Compound  Symmetry  System  Method  Remark  Result
NbMoB  Cmcm  -  r2SCAN  -  volume per atom 13 Å³/atom
VCrRu  P3m1  -  r2SCAN  -  magnetization 0.29 T; spin polarization at the Fermi level 76 %
Ba5PtAu2O  Cmc21  -  r2SCAN  -  V<sub>zz</sub>(O) -1.06 ×10²¹ V/m²; (V<sub>xx</sub> − V<sub>yy</sub>)/V<sub>zz</sub> at the O site 0.56; absolute value of eQV_zz/h at the oxygen nucleus 0.657 MHz; frequency of the uppermost O NQR line 0.187 MHz
HgPbSe2  P-4m2  +1% biaxial strain in the (110) plane  M11  -  calculated energy gap 4.6 eV
MoP<sub>2</sub>  Cmc2<sub>1</sub>  -1.5% uniaxial strain along [100]  PBEsol+DMFT  -  maximum dynamically screened moment of a d shell in the paramagnetic state 0.012 Bohr magnetons; instantaneous d-shell moment (maximum over sites) 1.702 Bohr magnetons; quasiparticle mass enhancement 1.081
K<sub>2</sub>Cd(SeCN)<sub>4</sub>·2H<sub>2</sub>O  C2/c  -  r2SCAN+rVV10  -  largest phonon frequency in the Brillouin zone 3728 cm^-1; frequency of the uppermost LO branch as q → 0 3728 cm^-1; first moment of the normalized phonon density of states 621 cm^-1; T<sub>D</sub> derived from the average phonon frequency 1191 K; largest gap in the vibrational density of states (VDOS) 931 cm^-1; zero-point energy 115.5 meV atom⁻¹
Mg<sub>3</sub>Ag<sub>5</sub>Sn  P6<sub>3</sub>/mcm  -  r2SCAN  -  Fermi-level density of states 0.24 per eV per atom
Co<sub>6</sub>Ni<sub>2</sub>B  P4/mmm  -  r2SCAN  -  D<sub>calc</sub> 8.34 g/cm^3; signed distance to the hull of all other phases (positive above) 201 meV atom⁻¹; energy of cohesion 4.77 eV per atom; density of states at the Fermi level 0.77 per eV per atom
CuSb<sub>3</sub>(PO<sub>4</sub>)<sub>6</sub>  R3  -  r2SCAN  -  valence-band hole effective mass within the ab plane 24 mₑ; hole effective mass along the c axis 16 mₑ
Sr<sub>5</sub>Si<sub>3</sub> on Ge(110)  -  -  r2SCAN with HSE06 band edges  -  n-type barrier height 0.539 eV; p-type barrier height 0.114 eV
La4Ir2Cu  C2/m  -  r2SCAN  -  ρλ along the worst axis 27.2 ×10⁻¹⁶ Ω m²
MgInMoO<sub>4</sub>  Imma  -  r2SCAN+U  -  energy above hull (E<sub>hull</sub>) 28 meV atom⁻¹; D<sub>calc</sub> 5.69 g/cm^3
Mg<sub>3</sub>Ni<sub>2</sub>Sn<sub>2</sub>  R-3m  -  r2SCAN  -  Bader volume averaged over Mg sites 6.6 Å³; Bader volume averaged over Ni sites 23.4 Å³; Bader volume averaged over Sn sites 28.7 Å³
Sc5Pd6Ag  Immm  -  r2SCAN  -  wavelength of the dip in reflectivity 440 nm; reflectance at the local minimum of the reflection spectrum 30 %
BaCu<sub>2</sub>(AsO<sub>4</sub>)<sub>2</sub>  P-1  -  r2SCAN  -  formation energy per atom -1.5 eV per atom
ordered Ba<sub>0.5</sub>Sr<sub>0.5</sub>Cu<sub>2</sub>O<sub>3</sub>  C2/m  -  SCAN  doubtful: it includes the strain energy of another functional's geometry  formation energy per atom -1.5 eV per atom